At the r2SCAN level, F on S's site next to a vacancy of S in 2H-MoS2 in P63/mmc (remark: F_S–v_S(+1) has its parts in two layers) shows an Eb (energy cost of separating the pair) for (F(S)–Vac(S))^• from F(S)^• + Vac(S)^× of 0.02 eV. According to r2SCAN, the calcium germanide CaGe3 in I4/mmm, No. 139 has a magnetic moment per atom of 0.00 μ_B/atom. At the r²SCAN+U+rVV10 level, the cobalt manganese oxide CoMn3O8 in R-3m, No. 166 shows a volume of 10.3 A^3/atom. At the r2SCAN level, the lead titanium oxide PbTiO4 in I41md, No. 109 shows a volume of 12.2 A^3/atom. According to r2SCAN, Ti3MnFe2Co2 intermetallic in R-3m, No. 166 has a density of 7.01 g/cm³, a formation energy with respect to competing phases of 25 meV atom⁻¹, a cohesive energy (E_coh) of 4.79 eV per atom and a Fermi-level density of states of 0.38 per eV per atom. According to r²SCAN+rVV10, the cesium lanthanum zinc telluride CsLaZnTe3 in Cmcm, No. 63 has an effective mass of electrons of 0.59 mₑ. According to r2SCAN, La5Y3 intermetallic in P4/mmm, No. 123 has a calculated Eg of 0.00 eV. According to r2SCAN, Mg6Pt2Sn intermetallic in Immm, No. 71 has an average Bader volume per Mg atom of 8.1 Å3, an average Bader volume per Pt atom of 43.4 Å3 and an average Bader volume per Sn atom of 49.4 Å3. At the r2SCAN level, the (001) face of Cu3V2O9(O2) in C2/m, No. 12 (a half layer of O termination above O, 3 Cu, O, O, 2 O, V and O) shows a work function Φ of 6.31 eV. According to r²SCAN+rVV10, Ga8Bi3Sb5 in P-4 has an E_form of -0.12 eV per atom. At the r2SCAN level, bixbyite lutetia (for T = 300 K) shows a 100 × F_cubic/F_harmonic at classical thermal displacements of 14, a Γ_4ph as a percentage of Γ_total for heat-carrying phonons of 2 and a wave-like tunneling share of κL in percent of 8. At the WC level, GeO2 in Pa-3 shows a min. optical phonon freq. at Γ (imag. as negative) of 179.1 cm^-1.